{"compound": "Co3Ag2Ni3", "space_group": "P3m1", "method": "PET-OMat-S (machine-learned potential)", "volume of the unit cell (8 atoms) [Å³]": 101.1}
{"compound": "GeBrF", "space_group": "P21/c", "method": "r²SCAN+rVV10", "unit cell volume (Z = 4) [Å³]": 275.3}
{"compound": "stannite Cu2CdSnS4", "space_group": "I-42m", "method": "CHGNet 0.3.0+D3(BJ) (machine-learned potential)", "unit-cell volume (Z = 2) [Å³]": 331.4, "volume per atom [Å³]": 20.72}
{"compound": "CuAl2-type Fe2B", "method": "DFT (PBE)", "unit cell volume [Å³]": 107.9, "number of formula units Z": 4, "volume per atom [Å³]": 8.990}